{"formula": "Mo5Sb4", "sg": "I4/m", "xc": "r²SCAN", "single-crystal elastic constant C11 [GPa]": 183, "single-crystal elastic constant C12 [GPa]": 117, "single-crystal elastic constant C13 [GPa]": 76.4, "single-crystal elastic constant C33 [GPa]": 179, "single-crystal elastic constant C44 [GPa]": 77.9, "single-crystal elastic constant C66 [GPa]": 88.8}
{"formula": "Cs3GeS3", "sg": "C2/m, no. 12", "xc": "r2SCAN+rVV10", "single-crystal elastic constant C46 [GPa]": -2.5}
{"formula": "La6GeSe5", "sg": "C2/m, no. 12", "xc": "r2SCAN+rVV10", "single-crystal elastic constant C11 [GPa]": 121, "single-crystal elastic constant C12 [GPa]": 38.4, "single-crystal elastic constant C13 [GPa]": 56.2, "single-crystal elastic constant C22 [GPa]": 122, "single-crystal elastic constant C23 [GPa]": 56.7, "single-crystal elastic constant C33 [GPa]": 103}
{"formula": "MgV2Co3Sb3", "sg": "Cc, no. 9", "xc": "r²SCAN", "single-crystal elastic constant C11 [GPa]": 246, "single-crystal elastic constant C12 [GPa]": 89.3, "single-crystal elastic constant C13 [GPa]": 95.0, "single-crystal elastic constant C22 [GPa]": 244, "single-crystal elastic constant C23 [GPa]": 97.1, "single-crystal elastic constant C33 [GPa]": 240}
{"formula": "Y2PtGa", "sg": "P21/m, no. 11", "xc": "r²SCAN", "single-crystal elastic constant C46 [GPa]": 5.7}
{"formula": "Ba2Sc2Ge2O", "sg": "I4/mmm, no. 139", "xc": "r2SCAN+rVV10", "single-crystal elastic constant C11 [GPa]": 120, "single-crystal elastic constant C12 [GPa]": 45.8, "single-crystal elastic constant C13 [GPa]": 14.5, "single-crystal elastic constant C33 [GPa]": 57.9, "single-crystal elastic constant C44 [GPa]": 21.5, "single-crystal elastic constant C66 [GPa]": 78.3}
{"formula": "Ag2Nb4O11", "sg": "Cc, no. 9", "xc": "r²SCAN", "single-crystal elastic constant C11 [GPa]": 174, "single-crystal elastic constant C12 [GPa]": 139, "single-crystal elastic constant C13 [GPa]": 94.5, "single-crystal elastic constant C22 [GPa]": 311, "single-crystal elastic constant C23 [GPa]": 95.6, "single-crystal elastic constant C33 [GPa]": 244}
{"formula": "NiPt2Si2", "sg": "P-1", "xc": "r²SCAN", "single-crystal elastic constant C11 [GPa]": 258, "single-crystal elastic constant C12 [GPa]": 183, "single-crystal elastic constant C13 [GPa]": 145, "single-crystal elastic constant C22 [GPa]": 373, "single-crystal elastic constant C23 [GPa]": 163, "single-crystal elastic constant C33 [GPa]": 241}
{"formula": "Ba4Pd3Ag", "sg": "Pmm2, no. 25", "xc": "r²SCAN", "single-crystal elastic constant C11 [GPa]": 50.0, "single-crystal elastic constant C12 [GPa]": 24.4, "single-crystal elastic constant C13 [GPa]": 21.1, "single-crystal elastic constant C22 [GPa]": 47.0, "single-crystal elastic constant C23 [GPa]": 23.8, "single-crystal elastic constant C33 [GPa]": 40.7}
{"formula": "C4H6CaN6O8P2", "sg": "P21/c", "xc": "r2SCAN+rVV10", "single-crystal elastic constant C11 [GPa]": 52.2, "single-crystal elastic constant C12 [GPa]": 7.9, "single-crystal elastic constant C13 [GPa]": 8.8, "single-crystal elastic constant C22 [GPa]": 27.4, "single-crystal elastic constant C23 [GPa]": 23.8, "single-crystal elastic constant C33 [GPa]": 50.3}
{"formula": "KNdGeS4", "sg": "P21, no. 4", "xc": "r2SCAN+rVV10", "single-crystal elastic constant C11 [GPa]": 70.2, "single-crystal elastic constant C12 [GPa]": 14.7, "single-crystal elastic constant C13 [GPa]": 14.3, "single-crystal elastic constant C22 [GPa]": 61.1, "single-crystal elastic constant C23 [GPa]": 10.2, "single-crystal elastic constant C33 [GPa]": 40.9}
{"formula": "La2GeS5", "sg": "P21/c, no. 14", "xc": "r2SCAN+rVV10", "single-crystal elastic constant C46 [GPa]": -4.7}
{"formula": "CrV5O12", "sg": "C2, no. 5", "xc": "r2SCAN+U", "single-crystal elastic constant C44 [GPa]": 42.5, "single-crystal elastic constant C55 [GPa]": 40.3, "single-crystal elastic constant C66 [GPa]": 62.0, "single-crystal elastic constant C15 [GPa]": -8.2, "single-crystal elastic constant C25 [GPa]": -22.8, "single-crystal elastic constant C35 [GPa]": -12.1}
{"formula": "CrV2(PO4)3", "sg": "C2/c, no. 15", "xc": "r2SCAN+U", "single-crystal elastic constant C11 [GPa]": 225, "single-crystal elastic constant C12 [GPa]": 117, "single-crystal elastic constant C13 [GPa]": 107, "single-crystal elastic constant C22 [GPa]": 244, "single-crystal elastic constant C23 [GPa]": 139, "single-crystal elastic constant C33 [GPa]": 263}
{"formula": "Sr4V4O11", "sg": "Pm", "xc": "r2SCAN+U", "single-crystal elastic constant C46 [GPa]": 20.7}
{"formula": "O'3-sodium nickel oxide", "xc": "r2SCAN+U", "single-crystal elastic constant C11 [GPa]": 215, "single-crystal elastic constant C12 [GPa]": 74.7, "single-crystal elastic constant C13 [GPa]": 59.9, "single-crystal elastic constant C22 [GPa]": 326, "single-crystal elastic constant C23 [GPa]": 69.9, "single-crystal elastic constant C33 [GPa]": 215}
{"formula": "Sc4SnC2S", "sg": "P-6m2, no. 187", "xc": "r²SCAN", "single-crystal elastic constant C11 [GPa]": 230, "single-crystal elastic constant C12 [GPa]": 65.6, "single-crystal elastic constant C13 [GPa]": 48.7, "single-crystal elastic constant C33 [GPa]": 230, "single-crystal elastic constant C44 [GPa]": 71.4}
{"formula": "AgMg2AlSe4", "sg": "I-42m, no. 121", "xc": "r2SCAN+rVV10", "single-crystal elastic constant C11 [GPa]": 71.2, "single-crystal elastic constant C12 [GPa]": 49.0, "single-crystal elastic constant C13 [GPa]": 48.8, "single-crystal elastic constant C33 [GPa]": 64.9, "single-crystal elastic constant C44 [GPa]": 24.4, "single-crystal elastic constant C66 [GPa]": 25.1}
{"formula": "VCrP4", "sg": "Cm, no. 8", "xc": "r²SCAN", "single-crystal elastic constant C11 [GPa]": 380, "single-crystal elastic constant C12 [GPa]": 50.9, "single-crystal elastic constant C13 [GPa]": 81.8, "single-crystal elastic constant C22 [GPa]": 291, "single-crystal elastic constant C23 [GPa]": 92.9, "single-crystal elastic constant C33 [GPa]": 331}
{"formula": "C4H11NO2", "sg": "P21/c", "xc": "r2SCAN+rVV10", "single-crystal elastic constant C44 [GPa]": 7.9, "single-crystal elastic constant C55 [GPa]": 7.7, "single-crystal elastic constant C66 [GPa]": 4.9, "single-crystal elastic constant C15 [GPa]": -3.8, "single-crystal elastic constant C25 [GPa]": -3.5, "single-crystal elastic constant C35 [GPa]": -4.9}
{"formula": "ZnGa3ON3", "sg": "P1", "xc": "r²SCAN", "single-crystal elastic constant C24 [GPa]": -1.0, "single-crystal elastic constant C25 [GPa]": 0.0, "single-crystal elastic constant C26 [GPa]": -0.1, "single-crystal elastic constant C34 [GPa]": -3.5, "single-crystal elastic constant C35 [GPa]": 0.1, "single-crystal elastic constant C36 [GPa]": -0.3}
{"formula": "Sr2HfVO6", "sg": "C2/m, no. 12", "xc": "r2SCAN+U", "single-crystal elastic constant C11 [GPa]": 344, "single-crystal elastic constant C12 [GPa]": 115, "single-crystal elastic constant C13 [GPa]": 79.8, "single-crystal elastic constant C22 [GPa]": 339, "single-crystal elastic constant C23 [GPa]": 99.2, "single-crystal elastic constant C33 [GPa]": 300}
{"formula": "Ca2ZnHfS5", "sg": "Cmc21, no. 36", "xc": "r²SCAN", "single-crystal elastic constant C44 [GPa]": 23.9, "single-crystal elastic constant C55 [GPa]": 32.5, "single-crystal elastic constant C66 [GPa]": 32.4}
{"formula": "Sr2ZnNi2(PO4)4", "sg": "P1, no. 1", "xc": "r2SCAN+U", "single-crystal elastic constant C24 [GPa]": -10.6, "single-crystal elastic constant C25 [GPa]": 11.1, "single-crystal elastic constant C26 [GPa]": 11.4, "single-crystal elastic constant C34 [GPa]": -7.3, "single-crystal elastic constant C35 [GPa]": -8.4, "single-crystal elastic constant C36 [GPa]": -2.1}
{"formula": "FeNiPd", "sg": "I4mm, no. 107", "xc": "r²SCAN", "single-crystal elastic constant C11 [GPa]": 284, "single-crystal elastic constant C12 [GPa]": 109, "single-crystal elastic constant C13 [GPa]": 166, "single-crystal elastic constant C33 [GPa]": 246, "single-crystal elastic constant C44 [GPa]": 99.6, "single-crystal elastic constant C66 [GPa]": 41.8}
{"formula": "MgAg8Al2", "sg": "C2/m", "xc": "r²SCAN", "single-crystal elastic constant C44 [GPa]": 55.5, "single-crystal elastic constant C55 [GPa]": 18.1, "single-crystal elastic constant C66 [GPa]": 55.9, "single-crystal elastic constant C15 [GPa]": -15.5, "single-crystal elastic constant C25 [GPa]": 2.2, "single-crystal elastic constant C35 [GPa]": 10.5}
{"formula": "Li2Sr6Cr2ON8", "sg": "P-1, no. 2", "xc": "r²SCAN", "single-crystal elastic constant C24 [GPa]": 3.3, "single-crystal elastic constant C25 [GPa]": -1.2, "single-crystal elastic constant C26 [GPa]": -2.8, "single-crystal elastic constant C34 [GPa]": 2.4, "single-crystal elastic constant C35 [GPa]": -4.6, "single-crystal elastic constant C36 [GPa]": 2.4}
{"formula": "SrTb2S4", "sg": "Pnma, no. 62", "xc": "r²SCAN", "single-crystal elastic constant C11 [GPa]": 81.6, "single-crystal elastic constant C12 [GPa]": 36.1, "single-crystal elastic constant C13 [GPa]": 35.9, "single-crystal elastic constant C22 [GPa]": 132, "single-crystal elastic constant C23 [GPa]": 45.8, "single-crystal elastic constant C33 [GPa]": 122}
{"formula": "Zr2TiNbN", "sg": "P4/mmm", "xc": "r²SCAN", "single-crystal elastic constant C11 [GPa]": 266, "single-crystal elastic constant C12 [GPa]": 102, "single-crystal elastic constant C13 [GPa]": 113, "single-crystal elastic constant C33 [GPa]": 289, "single-crystal elastic constant C44 [GPa]": 94.0, "single-crystal elastic constant C66 [GPa]": 80.9}
{"formula": "CaZn2Sn2", "sg": "C2/m, no. 12", "xc": "r²SCAN", "single-crystal elastic constant C11 [GPa]": 79.9, "single-crystal elastic constant C12 [GPa]": 38.1, "single-crystal elastic constant C13 [GPa]": 36.5, "single-crystal elastic constant C22 [GPa]": 113, "single-crystal elastic constant C23 [GPa]": 29.1, "single-crystal elastic constant C33 [GPa]": 99.3}
{"formula": "NiGa2GeO6", "sg": "C2/c, no. 15", "xc": "r2SCAN+U", "single-crystal elastic constant C44 [GPa]": 103, "single-crystal elastic constant C55 [GPa]": 76.2, "single-crystal elastic constant C66 [GPa]": 53.3, "single-crystal elastic constant C15 [GPa]": 8.2, "single-crystal elastic constant C25 [GPa]": 28.2, "single-crystal elastic constant C35 [GPa]": -20.0}
{"formula": "Hf2NbGa", "sg": "P4/mmm, no. 123", "xc": "r²SCAN", "single-crystal elastic constant C11 [GPa]": 156, "single-crystal elastic constant C12 [GPa]": 129, "single-crystal elastic constant C13 [GPa]": 98.1, "single-crystal elastic constant C33 [GPa]": 164, "single-crystal elastic constant C44 [GPa]": 72.7, "single-crystal elastic constant C66 [GPa]": 63.3}